First-principles data

Co3PO4F3 in R3 / PBE+U / unit cell volume (hexagonal axes, Z = 3) 503.9 Å³ / volume per atom 15.27 Å³